Calculated properties

B$_{2}$O$_{5}$Th (space group No. 15), calculated at 300 K; r2SCAN; C$_{V}$ per unit volume 2.05 MJ/(m³ K)